MACE-MPA-0 (machine-learned potential) run on Sn2MgPbTe4 in Cmmm, orthorhombic finished: volume of the unit cell (16 atoms) = 510.5 Å³
PBEsol run on Ga2AuRh4Fe in P4/mmm, tetragonal finished: unit cell volume (8 atoms) = 110.7 Å³
PBE run on SrCu2O2 in I41/amd finished: unit cell volume (20 atoms) = 303.2 Å³, volume per atom = 15.16 Å³
PBE run on double perovskite OsNiCa2O6 finished: cell volume V = 230.4 Å³, number of formula units Z = 2, volume per atom = 11.52 Å³
r2SCAN run on AlK2F6 in P-3m1, trigonal finished: volume of the conventional unit cell (Z = 1) = 123.4 Å³
r2SCAN+rVV10 run on TiSe3O8 in Ia-3, cubic finished: unit cell volume (96 atoms) = 1259 Å³
PBE run on nickel trichloride in R-3c, rhombohedral finished: cell volume V (hexagonal axes, 24 atoms) = 483.1 Å³
r2SCAN+rVV10 run on InSi2Sb in I-42d, tetragonal finished: unit cell volume (Z = 4) = 433.8 Å³
MACE-MPA-0 (machine-learned potential) run on cubic perovskite barium germanate finished: conventional cell volume = 62.95 Å³, number of atoms in the cell = 5
TPSS run on Nb3Ta in Pm-3n, cubic finished: unit cell volume = 148.4 Å³, number of formula units Z = 2, volume per atom = 18.55 Å³
PBEsol run on CrWVTa3 in Imm2, orthorhombic finished: volume of the unit cell = 371.6 Å³, number of atoms in the cell = 24, volume per atom = 15.48 Å³
PBEsol run on orthorhombic indium monosulfide finished: unit-cell volume (Z = 4) = 184.8 Å³
PBE run on Sn2RbKO3 in R-3m, rhombohedral finished: volume of the conventional unit cell (hexagonal axes, Z = 3) = 497.7 Å³, volume per atom = 23.70 Å³
PBEsol run on SnZnCu2STe3 in Cm, monoclinic finished: volume of the conventional unit cell (Z = 2) = 410.2 Å³
PET-MAD-S 1.6 (machine-learned potential) run on CdGeN2 in R-3m finished: volume of the conventional unit cell (hexagonal axes) = 131.1 Å³, number of atoms in the cell = 12
SevenNet-l3i5+D3(BJ) (machine-learned potential) run on AlNO4 in P3_221, trigonal finished: unit cell volume = 187.7 Å³, number of atoms in the cell = 18
LAK run on BaKSb in F-43m, cubic finished: volume of the unit cell (12 atoms) = 575.9 Å³
HSE06 run on L10 PtZn in P4/mmm, tetragonal finished: unit cell volume (Z = 1) = 28.56 Å³
r2SCAN+rVV10 run on CaAs2P in P-1, triclinic finished: volume of the conventional unit cell (Z = 2) = 176.2 Å³, volume per atom = 22.02 Å³
r2SCAN run on CdPd2Sr2 in Immm, orthorhombic finished: volume of the unit cell = 254.3 Å³, number of atoms in the cell = 10
PBEsol run on Hg8Cd2Se3STe6 in Pm, monoclinic finished: cell volume = 637.1 Å³, number of atoms in the cell = 20
MACE-MPA-0 (machine-learned potential) run on B2NP in P3m1, trigonal finished: unit-cell volume = 36.26 Å³, number of formula units Z = 1
PET-OMat-S (machine-learned potential) run on Pd4In3Sn3 in P2/m finished: cell volume = 212.2 Å³, number of formula units Z = 1
PET-OMAD-S (machine-learned potential) run on Cd2SnGeAs4 in I-4 finished: conventional cell volume = 423.8 Å³, number of formula units Z = 2
r2SCAN run on SnIrSc in P-62m, hexagonal finished: unit-cell volume = 169.3 Å³, number of atoms in the cell = 9
PET-MAD-S 1.6 (machine-learned potential) run on VTa2C3 in Immm, orthorhombic finished: conventional cell volume = 125.2 Å³, number of atoms in the cell = 12, volume per atom = 10.43 Å³
r2SCAN run on Ni2Y5Si7 in Amm2, orthorhombic finished: cell volume V = 544.9 Å³, number of formula units Z = 2
PBEsol run on Sc5Ge3 in P6_3/mcm, hexagonal finished: unit-cell volume = 312.6 Å³, number of formula units Z = 2
r2SCAN+D3(BJ) run on IrPt2S6 in C2/m finished: unit-cell volume (18 atoms) = 343.3 Å³, volume per atom = 19.07 Å³
PET-OMAD-S (machine-learned potential) run on Heusler InCu2Ti finished: unit cell volume (16 atoms) = 234.1 Å³
r2SCAN run on Mo3C2 in Pmn2_1, orthorhombic finished: cell volume V (10 atoms) = 116.7 Å³, volume per atom = 11.67 Å³
r2SCAN+U+rVV10 run on RuCu8Tl23Br48 in P-1, triclinic finished: cell volume V = 2335 Å³, number of formula units Z = 1